Simulation summary

Q: What does PBEsol+U give for triclinic WCuO4 [No. 2]?
A: The frequency of the most intense IR-active phonon is 734 cm-1, the IR intensity of the most intense mode is 1285 km/mol, the total IR intensity is 6356 km/mol and the highest polar LO phonon frequency is 924 cm-1.

Task: estimate the r2SCAN result for lanthanum silver niobium oxide (LaAgNb2O7) [No. 119].
Answer: frequency of the most intense IR-active phonon 155 cm-1, IR intensity of the most intense mode 4772 km/mol, total IR intensity 15961 km/mol and highest polar LO phonon frequency 889 cm-1